Simulation summary

According to r²SCAN+U, FeAsO4 (space group P-1) has an elastic constant (C45) of -4.6 GPa, an elastic constant (C46) of 4.2 GPa and an elastic constant (C56) of 1.8 GPa.